crystal & space group & theory & result \\
\hline
cubic CoIrZnGe & #216 & r²SCAN & states at Fermi level with spin-orbit coupling 0.29 per eV per atom \\
monoclinic La$_{3}$Pt$_{4}$Al$_{7}$ & #12 & r²SCAN & states at Fermi level with spin-orbit coupling 0.48 per eV per atom; cohesive energy with spin-orbit coupling 5.10 eV/atom \\
cubic Lu$_{3}$TlC & #221 & r²SCAN & states at Fermi level with spin-orbit coupling 0.05 per eV per atom \\
orthorhombic Y$_{2}$PtAuIn$_{4}$ & #38 & r²SCAN & states at Fermi level with spin-orbit coupling 0.25 per eV per atom \\
Sc2WRuC3 & Cm & r²SCAN & states at Fermi level with spin-orbit coupling 0.34 per eV per atom; cohesive energy with spin-orbit coupling 6.83 eV/atom \\
tetragonal NiAuZn & #107 & r²SCAN & states at Fermi level with spin-orbit coupling 0.39 per eV per atom \\
IrCu3Zn4 & Pmma & r²SCAN & states at Fermi level with spin-orbit coupling 0.33 per eV per atom; cohesive energy with spin-orbit coupling 3.14 eV/atom \\
Ba2Sr2Sn15 & R-3m & r²SCAN & states at Fermi level with spin-orbit coupling 0.55 per eV per atom \\